Sr2La2Sb3 (I-4); r2SCAN; cell volume: 959.6 Å³; number of formula units Z: 4; volume per atom: 34.27 Å³
Cd3Sn2Se4Te (R3m); PET-OMAD-S (machine-learned potential); conventional cell volume (hexagonal axes, 30 atoms): 744.5 Å³
monoclinic Ag1 Hg1 Pd2 (C2/m); PBEsol; unit cell volume (Z = 2): 130.1 Å³
tetragonal Ga1 Nb1 Ni6 (P4/mmm); r2SCAN; unit-cell volume (8 atoms): 92.20 Å³
monoclinic Cl4 O3 Ta2 (C2/m); r2SCAN; unit cell volume (Z = 4): 804.2 Å³
trigonal Ba2 Cl1 H3 (P3̄m1); r2SCANh; volume of the unit cell: 123.5 Å³; number of atoms in the cell: 6
NpICl3 (P21/m); r2SCAN+rVV10; unit cell volume (10 atoms): 332.9 Å³
orthorhombic Cu1 O1 (Pnma); LDA; unit cell volume: 73.96 Å³; number of formula units Z: 4
triclinic Al6 Ni1 O12 Ti1 (P1̄); r2SCAN; unit cell volume (40 atoms): 355.2 Å³
CaB₂O₄-I; PBE0; unit-cell volume (Z = 4): 311.9 Å³
hexagonal As1 N3 Zr4 (P6₃/mmc); r2SCAN; volume of the conventional unit cell: 221.8 Å³; number of atoms in the cell: 16
rhombohedral Co1 Fe5 Pt1 (R3m); PBEsol; unit cell volume (hexagonal axes, Z = 3): 252.6 Å³
orthorhombic Co1 Sn4 (Ccce); r2SCAN; unit-cell volume: 447.4 Å³; number of formula units Z: 4
trigonal Hf1 S2 Se2 Sn1 (P3̄m1); PET-OMat-S+D3(BJ) (machine-learned potential); cell volume: 283.5 Å³; number of formula units Z: 2
orthorhombic Co1 Ga8 V1 (Imma); r2SCAN; cell volume: 698.4 Å³; number of atoms in the cell: 40
orthorhombic Mo3 O10 Sr4 (Immm); r2SCAN+U; unit cell volume (Z = 2): 458.3 Å³